Simulation summary

Y3CuO6 [P-1], temperature: 300, grain: 10
functional: Boltzmann equation in the hybrid HSE06
average lattice thermal conductivity at 300 K from the Boltzmann transport equation (HSE06): 6.82 W/(m K)
phonon thermal conductivity κph in the direction where it is lowest, from the Boltzmann equation with HSE06 at 300 K: 5.69 W/(m K)
ratio of maximum to minimum directional lattice thermal conductivity at 300 K from the Boltzmann transport equation with HSE06: 1.37
average fractional linewidth Γ/ω at T = 300 K from the HSE06 phonon BTE: 3.12 %
relative coherence contribution to the lattice thermal conductivity at 300 K (BTE, HSE06): 6.22 %
HSE06 mean phonon thermal conductivity κph from the Boltzmann transport equation at 300 K and 10 nm grain size: 2.43 W/(m K)

cristobalite-type BAsO4 [I-4], temperature: 300
functional: Boltzmann equation in the hybrid HSE06
average lattice thermal conductivity at 300 K from the Boltzmann transport equation (HSE06): 40.36 W/(m K)
phonon thermal conductivity κph in the direction where it is lowest, from the Boltzmann equation with HSE06 at 300 K: 34.11 W/(m K)
ratio of maximum to minimum directional lattice thermal conductivity at 300 K from the Boltzmann transport equation with HSE06: 1.28
average fractional linewidth Γ/ω at T = 300 K from the HSE06 phonon BTE: 0.77 %
relative coherence contribution to the lattice thermal conductivity at 300 K (BTE, HSE06): 0.29 %